We ran RPA@r²SCAN on BaAg₂ (P6/mmm) (remark: doubtful: it includes the strain energy of another functional's geometry) and found that its formation enthalpy is -0.26 eV atom⁻¹.
We ran r²SCAN+U+rVV10 on MnC₂O₄·2H₂O (C2/c) and found that its formation enthalpy is -1.32 eV atom⁻¹.
When Rb₃AgMo₂O₈ (P-3m1) is calculated with DFT (r2SCAN), the formation enthalpy is -2.03 eV atom⁻¹.
We ran DFT (r2SCAN) on Tl₂Al₂P₂SbAs (Pmm2) (SL with (m, n) = (1, 1)) and found that its formation enthalpy is -0.14 eV atom⁻¹.